Simulation summary

* Ru3MnSc2Si4 in C222: GGA-PBEsol (remark: doubtful: it relaxed to a cell whose proportions differ from the given one's by over 8%) volume of the conventional unit cell (Z = 2) 304.6 Å³
* MoWTiO8 in P2_1: r2SCAN+rVV10 volume of the conventional unit cell (22 atoms) 252.1 Å³
* Mg3PbS2Se2 in Cmmm: RPBE volume of the conventional unit cell (16 atoms) 360.5 Å³
* NiTaGe in F-43m: r²SCAN volume of the conventional unit cell (12 atoms) 185.5 Å³, volume per atom 15.46 Å³
* TiSiO4 in P2_1/c: rigid-ion Morse (force field) volume of the conventional unit cell 112.6 Å³, number of formula units Z 2, volume per atom 9.380 Å³
* Nb5C2N3 in R-3m: GGA-PBEsol volume of the conventional unit cell (hexagonal axes, 30 atoms) 321.8 Å³, volume per atom 10.73 Å³
* PbCl2-type BaI2: MACE-MPA-0 (machine-learned potential) volume of the conventional unit cell (Z = 4) 531.6 Å³
* MnAuCs2Cl6 in P-3m1: PET-OMat-S (machine-learned potential) volume of the conventional unit cell (Z = 1) 304.6 Å³
* rocksalt SnSe: GGA-PBEsol volume of the conventional unit cell 209.3 Å³, number of atoms in the cell 8
* Zn3AgLa2 in Cm: SG4 volume of the conventional unit cell (Z = 2) 262.2 Å³
* Fe4PdPt3 in I4/mmm: r2SCAN+rVV10 volume of the conventional unit cell (16 atoms) 219.2 Å³, volume per atom 13.70 Å³
* YRhZnSi in I41/amd: r²SCAN volume of the conventional unit cell (32 atoms) 569.9 Å³